## lanthanum manganese vanadium oxide (La2MnVO6) (C2/m), double counting: following, kelvin: 600
PBEsol+DMFT at 600 K, paramagnetic results
DMFT band gap in the paramagnetic phase: 0.9 eV
DMFT long-time local moment along one axis in the paramagnetic state, maximum over sites: 4.8 Bohr magnetons
maximum DMFT instantaneous local moment √⟨m_z²⟩: 4.78 Bohr magnetons

## K2ZnMn2O7 (P-421m), double counting: following, kelvin: 600
PBEsol+DMFT at 600 K, paramagnetic results
DMFT band gap in the paramagnetic phase: 1.1 eV
DMFT long-time local moment along one axis in the paramagnetic state, maximum over sites: 1.8 Bohr magnetons
maximum DMFT instantaneous local moment √⟨m_z²⟩: 2.30 Bohr magnetons